Simulation summary

With r2SCAN+rVV10, we obtain for RhCaAs2 (space group Cmcm, orthorhombic) a conventional cell volume of 316.2 Å³ and a number of formula units Z of 4.

Calculations on Zn5SrBa4 (space group P4/mmm, tetragonal) with DFT (r2SCAN) yield a conventional cell volume of 330.0 Å³ and a number of formula units Z of 1.

With DFT-PBEsol, we obtain for HfZrN2F2 (space group P-4m2) a conventional cell volume of 67.40 Å³ and a number of formula units Z of 1.

With PET-OMat-S (machine-learned potential), we obtain for RuCaC (space group P4/nmm, tetragonal) a conventional cell volume of 114.6 Å³ and a number of formula units Z of 2.

With rVV10, we obtain for H2ScBr5 (space group P1, triclinic) a conventional cell volume of 204.2 Å³ and a number of atoms in the cell of 8.

Calculations on Cu4Zr3Ge6 (space group I4/mmm, tetragonal) with revTPSS yield a conventional cell volume (26 atoms) of 407.7 Å³.

Calculations on VMo (space group Pm-3m, cubic) with DFT (LDA) yield a conventional cell volume (2 atoms) of 27.33 Å³.

With r2SCAN+SOC, we obtain for Zr3Ta3CN2 (space group P3m1, trigonal) a conventional cell volume of 133.9 Å³ and a number of atoms in the cell of 9.